{"formula": "orthorhombic In2CuLiTe2Se2", "sg": "Fmm2, no. 42", "xc": "HSE06 hybrid DFT", "calculated density [g/cm3]": 5.207, "average distance from each atom to its closest neighbor [Å]": 2.557, "unit-cell parameter a [Å]": 8.498, "lattice constant b [Å]": 8.760, "lattice parameter c [Å]": 12.22, "average distance between Te and its 4 nearest neighbours [Å]": 2.721}
{"formula": "tetragonal Pt4ScLa2Si3", "sg": "P-4m2, no. 115", "xc": "r2SCAN meta-GGA", "ρ × λ (worst axis) [×10⁻¹⁶ Ω m²]": 30.5}
{"formula": "tetragonal InNiAu2", "sg": "I-4m2, no. 119", "xc": "LDA (VWN)", "electronic DOS in a window of about ±0.2 eV centered on the Fermi energy [states/eV per atom]": 0.485, "average Fermi velocity [10⁵ m/s]": 6.616}
{"formula": "monoclinic PuCeLi2S4", "sg": "P2/m, no. 10", "xc": "r²SCAN shifted to the HSE06 gap", "RI (589 nm, ⊥ bc plane)": 2.52, "refractive index n_c at 589 nm": 2.99, "n_b(589 nm)": 3.58}
{"formula": "monoclinic SnBa2O2S2", "sg": "P21/m, no. 11", "xc": "MACE-MPA-0 (machine-learned potential)", "remark": "without LO-TO splitting", "highest phonon wavenumber at q = 0 (without LO–TO splitting) [1/cm]": 589}
{"formula": "orthorhombic InCr2B2", "sg": "Cmmm, no. 65", "xc": "vdW-DF", "calculated E_gap [eV]": 0.00}
{"formula": "orthorhombic InMgLaTe3", "sg": "Cmcm, no. 63", "xc": "r²SCAN+rVV10", "Mg quadrupolar coupling constant C_Q (absolute value) [MHz]": 3.93, "highest zero-field quadrupole resonance frequency of the Mg nuclei [MHz]": 1.18, "EFG tensor eigenvalue V_zz for In [×10²¹ V/m²]": -2.57, "In quadrupolar asymmetry parameter η_Q": 0.14, "In quadrupolar coupling constant C_Q (absolute value) [MHz]": 47.9, "highest zero-field quadrupole resonance frequency of the In nuclei [MHz]": 7.98}
{"formula": "monoclinic Ba3PI2", "sg": "C2/m, no. 12", "xc": "r²SCAN+rVV10", "average Bader volume of Ba [Å3]": 30.6, "average Bader volume of P [Å3]": 44.4, "average Bader volume of I [Å3]": 52.0}
{"formula": "β-In0.25Ga1.75O3–β-Ga2O3 heterointerface, strained to β-Al0.75In0.25GaO3 (010)", "xc": "a dielectric-dependent hybrid with spin–orbit coupling", "barrier height for electrons going from β-In0.25Ga1.75O3 to β-Ga2O3 [eV]": 0.230, "calculated bandgap of β-In0.25Ga1.75O3 [eV]": 4.841, "calculated bandgap of β-Ga2O3 [eV]": 5.050}
{"formula": "cubic AlPtCoSc", "sg": "F-43m, no. 216", "xc": "r2SCAN meta-GGA", "unscreened Drude plasma energy [eV]": 4.10, "position of the lowest plasmon resonance [eV]": 15.42, "fraction of incident sunlight absorbed by an opaque specimen [%]": 49, "visible transmittance T_vis at a film thickness of 10 nm [%]": 27, "average interband ε₂ between 800 and 2500 nm": 16}
{"formula": "orthorhombic osmium diphosphide (OsP2)", "sg": "Pnnm, no. 58", "case": "in the OsAs2 lattice", "xc": "DFT-LDA", "calculated E_gap [eV]": 0.54, "experiment": "unstrained OsP2 (C18, Pnnm): band gap = 1.2 eV"}
{"formula": "TiNi9Ge2", "sg": "P4/mmm", "xc": "r2SCAN meta-GGA", "electronic density of states at the Fermi level N(E_F) [per eV per atom]": 0.44}
{"formula": "orthorhombic ZnHgCsF6", "sg": "Imma, no. 74", "xc": "r2SCAN meta-GGA", "electronic density of states at the Fermi level N(E_F) [per eV per atom]": 0.28}
{"formula": "AgSn2Te3", "sg": "Immm", "case": "+3% uniaxial strain along [010]", "xc": "HSE06 hybrid DFT", "remark": "without LO-TO splitting", "highest phonon wavenumber at q = 0 (without LO–TO splitting) [1/cm]": 120}
{"formula": "hexagonal Bi5HfLa3", "sg": "P63/mcm, no. 193", "xc": "r²SCAN+rVV10", "minimum anti-site pair energy [eV]": 2.68}
{"formula": "tetragonal Au2Pd9Y", "sg": "P4/mmm, no. 123", "xc": "r2SCAN meta-GGA", "unscreened Drude plasma energy [eV]": 4.38, "smallest principal value of unscreened ħω_p [eV]": 4.13, "LSPR quality factor −ε′/ε″ (λ = 633 nm)": 0.52, "fraction of incident sunlight absorbed by an opaque specimen [%]": 35, "visible transmittance T_vis at a film thickness of 10 nm [%]": 29, "spectral width of the hyperbolic regime [eV]": 0.00}
{"formula": "Zr5Sb3", "sg": "Pnma", "xc": "r2SCAN meta-GGA", "average Bader volume of Zr [Å3]": 17.8, "average Bader volume of Sb [Å3]": 31.2}
{"formula": "trigonal Nb2AuAgSe4", "sg": "P-3m1, no. 164", "xc": "r2SCAN meta-GGA", "lightness (L*)": 63, "CIELAB a*": 7, "CIE 1976 b* coordinate": -6, "C* value in CIELAB color space": 9}
{"formula": "monoclinic Rh4La3Si2", "sg": "C2/m, no. 12", "xc": "r2SCAN meta-GGA", "unscreened Drude plasma energy [eV]": 2.94, "smallest principal value of unscreened ħω_p [eV]": 1.96, "position of the lowest plasmon resonance [eV]": 13.51, "fraction of incident sunlight absorbed by an opaque specimen [%]": 45, "visible transmittance T_vis at a film thickness of 10 nm [%]": 23, "spectral width of the hyperbolic regime [eV]": 0.00}
{"formula": "6H-perovskite CoBa3Sb2O9", "xc": "r²SCAN+U and HSE06", "centre of the most intense infrared absorption band [1/cm]": 656, "intensity of the strongest infrared line [km/mol]": 2230, "total infrared intensity [km/mol]": 9758, "max. polar LO freq. [1/cm]": 736}
{"formula": "tetragonal Zr2HfScN", "sg": "P4/mmm, no. 123", "xc": "r2SCAN meta-GGA", "bulk modulus B_0 [GPa]": 131}
{"formula": "LaTaO4", "sg": "I41/amd", "xc": "r2SCAN meta-GGA", "lowest zone-centre optic mode frequency (negative when imaginary) [1/cm]": 80.59}
{"formula": "spinel SnInCuS4", "sg": "Imma, no. 74", "xc": "r2SCAN meta-GGA", "Cu–S nearest-neighbor distance [Å]": 2.30, "Sn–S nearest-neighbor distance [Å]": 2.56, "In–S nearest-neighbor distance [Å]": 2.60}
{"formula": "monoclinic CrCu2Cs2Te4", "sg": "C2/m, no. 12", "xc": "r²SCAN+rVV10", "heat of formation [eV per atom]": -0.65}
{"formula": "tetragonal LiKSe", "sg": "P4/nmm, no. 129", "xc": "TDDFT on the F centre (PBE0, in an embedded cluster)", "TDDFT mean energy of the F-centre absorption band [eV]": 2.56, "TD-DFT energy of the lowest component of the F-centre absorption band [eV]": 2.393, "F-band splitting from TDDFT [eV]": 0.24}
{"formula": "orthorhombic ZrMnAuS4", "sg": "Imma, no. 74", "xc": "DFT (PBEsol)", "magnetic moment per atom [μB per atom]": 0.52}
{"formula": "NiCoTe4", "sg": "C2/m", "xc": "r²SCAN+rVV10", "DOS at the Fermi level (SOC included) [per eV per atom]": 0.33}
{"formula": "Ba6Y3Cu9O20", "sg": "P-1", "xc": "r2SCAN meta-GGA", "occupation n_2p per O atom": 5.2, "E_F-referenced center of mass of the occupied O 2p partial DOS [eV]": -2.91}
{"formula": "monoclinic Mg3CaSe4", "sg": "Cm, no. 8", "xc": "DFT (PBEsol)", "lowest zone-centre optic mode frequency (negative when imaginary) [1/cm]": 39.79, "mean high-frequency relative permittivity": 4.642, "orientationally averaged refractive index in the long-wavelength limit": 2.155}
{"formula": "tetragonal Zn9Cu2Sc", "sg": "I41/amd, no. 141", "xc": "r2SCAN meta-GGA", "unscreened Drude plasma energy [eV]": 4.25, "smallest principal value of unscreened ħω_p [eV]": 3.70, "position of the lowest plasmon resonance [eV]": 12.57, "LSPR quality factor −ε′/ε″ (λ = 633 nm)": 0.18, "fraction of incident sunlight absorbed by an opaque specimen [%]": 35, "visible transmittance T_vis at a film thickness of 10 nm [%]": 17}
{"formula": "cubic Fe2Mn3", "sg": "P4132, no. 213", "xc": "r2SCAN meta-GGA", "logarithmic volume derivative of the magnetic moment": 1.03, "hydrostatic bulk modulus [GPa]": 85.4}
{"formula": "monoclinic HgPb2S2Cl2", "sg": "C2/m, no. 12", "xc": "HSE06 hybrid DFT", "calculated E_gap [eV]": 3.05}